Simulation summary

With PBE, we obtain for LiBaTaSe₄ (I4̄) an energy above the convex hull of competing phases of 16 meV atom⁻¹.
With r2SCAN+rVV10, we obtain for Ca3MnO4 (Cmc21) an energy above the convex hull of competing phases of 29 meV atom⁻¹.
Calculations on potassium difluorodioxoiodate (P4̄) with r²SCAN yield an energy above the convex hull of competing phases of 8 meV atom⁻¹.
With r2SCAN+rVV10, we obtain for Ba₂AuN (P6₃/mmc) an energy above the convex hull of competing phases of 32 meV atom⁻¹.
With r²SCAN, we obtain for NBT (Amm2) an energy above the convex hull of competing phases of -2 meV atom⁻¹.
With r²SCAN, we obtain for L21 Fe₂VSi an energy above the convex hull of competing phases of -32 meV atom⁻¹, a cohesive energy of the solid of 5.03 eV/atom and a DOS at EF of 0.36 per eV per atom.
Calculations on PH4Cl (P63mc) with r2SCAN+D4 yield an energy above the convex hull of competing phases of 44 meV atom⁻¹.
Calculations on half-Heusler TiPtSn (F4̄3m) with r²SCAN yield an energy above the convex hull of competing phases of -259 meV atom⁻¹.
With r2SCAN+rVV10, we obtain for HgAu2GeTe4 (I222) (remark: with spin-orbit coupling) an energy above the convex hull of competing phases of 52 meV atom⁻¹.
With HSE06, we obtain for zabuyelite (dilithium carbonate) (C2/c) an energy above the convex hull of competing phases of 8 meV atom⁻¹.
Calculations on RbNaHfF₆ (P4/nmm) with r²SCAN yield an energy above the convex hull of competing phases of 11 meV atom⁻¹.
Calculations on V₁₁Ga₂Al₃ (P4̄m2) with PBE yield an energy above the convex hull of competing phases of 10 meV atom⁻¹, a cohesive energy of the solid of 4.85 eV/atom and a DOS at EF of 1.23 per eV per atom.
Calculations on MnGaO₂(OH)₂ (Fdd2) with r2SCAN+U yield an energy above the convex hull of competing phases of 32 meV atom⁻¹.
Calculations on TbCoNiSi₆ (Cmcm) with r²SCAN yield an energy above the convex hull of competing phases of 80 meV atom⁻¹.
Calculations on TiMnPt (P4/nmm) with r²SCAN yield an energy above the convex hull of competing phases of 35 meV atom⁻¹ and a DOS at EF of 0.53 per eV per atom.
Calculations on Fe3VO6 (Pna21) with r2SCAN+U yield an energy above the convex hull of competing phases of 39 meV atom⁻¹.
Calculations on Cs₂Pb₂Si₄O₁₁ (C2) with r²SCAN yield an energy above the convex hull of competing phases of 19 meV atom⁻¹.
With r²SCAN, we obtain for ordered Hf₀.₅Zr₀.₅Tc₂ (F4̄3m) an energy above the convex hull of competing phases of 29 meV atom⁻¹ and a DOS at EF of 1.10 per eV per atom.
Calculations on Rb₃NiO₃ (Amm2) with r²SCAN yield an energy above the convex hull of competing phases of 45 meV atom⁻¹.
With r²SCAN, we obtain for WFeAl₄ (F222) an energy above the convex hull of competing phases of 101 meV atom⁻¹ and a DOS at EF of 0.27 per eV per atom.
With r2SCAN+rVV10, we obtain for Mo₂TcO₈ (C2/m) an energy above the convex hull of competing phases of 37 meV atom⁻¹.
Calculations on Gd2Co7-type La₂Co₇ with r²SCAN yield an energy above the convex hull of competing phases of 91 meV atom⁻¹ and a DOS at EF of 0.90 per eV per atom.
With r²SCAN, we obtain for SrTa2O6 (P63/mcm) an energy above the convex hull of competing phases of 40 meV atom⁻¹.
Calculations on WOsB (Pnma) with PBE yield an energy above the convex hull of competing phases of 38 meV atom⁻¹.
Calculations on Hg₄[B₃O₅(OH)]₂·H₂O (P1) with r²SCAN yield an energy above the convex hull of competing phases of 7 meV atom⁻¹.
With r²SCAN, we obtain for AlZrF₇ (Cmme) an energy above the convex hull of competing phases of 38 meV atom⁻¹.
With r2SCAN+U, we obtain for Li₂NiFe₃F₁₂ (P2) an energy above the convex hull of competing phases of 26 meV atom⁻¹.
Calculations on LiFeCoGe (F-43m) with r²SCAN yield an energy above the convex hull of competing phases of 105 meV atom⁻¹ and a DOS at EF of 0.16 per eV per atom.
With r²SCAN, we obtain for Ca₂CuH₆ (I4/mmm) an energy above the convex hull of competing phases of 18 meV atom⁻¹ and a DOS at EF of 0.10 per eV per atom.
Calculations on KInS₂ (I4̄2d) with r2SCAN+rVV10 yield an energy above the convex hull of competing phases of 37 meV atom⁻¹.
Calculations on OsTeS (P2₁3) with r²SCAN yield an energy above the convex hull of competing phases of 90 meV atom⁻¹.
Calculations on Ta₂NbN₅ (Cmcm) with r²SCAN yield an energy above the convex hull of competing phases of 5 meV atom⁻¹.